Calculated properties

Q: What does MACE-MPA-0+D3(BJ) (machine-learned potential) give for Zr₂Sn₃S₇Se₃ [Cm]?
A: The unit cell volume is 689.5 Å³ and the number of formula units Z is 2.

Q: What does MACE-MPA-0 (machine-learned potential) give for Sc₄Ag₄AlGa₃ [Imm2]?
A: The unit cell volume (24 atoms) is 453.8 Å³.

Task: estimate the MACE-MPA-0 (machine-learned potential) result for MgTiS3 [Cm].
Answer: unit cell volume 402.6 Å³ and number of formula units Z 4

Task: estimate the r2SCAN result for MgPd₁₄Bi [P4/mmm].
Answer: unit cell volume 248.2 Å³ and number of atoms in the cell 16

Q: What does revTPSS give for YNi₆Zn₆ [Immm]?
A: The unit cell volume is 335.7 Å³ and the number of formula units Z is 2.

Task: estimate the r²SCAN+SOC result for Zr4C2AsSe [P-6m2].
Answer: unit cell volume (Z = 1) 131.9 Å³ and volume per atom 16.49 Å³

Task: estimate the PBE result for Pb₇S₄Se₃ [R-3m].
Answer: unit cell volume (hexagonal axes, 42 atoms) 1190 Å³

Task: estimate the r²SCAN+rVV10 result for Ag₃VS₄ [I-42m].
Answer: unit cell volume (Z = 2) 348.5 Å³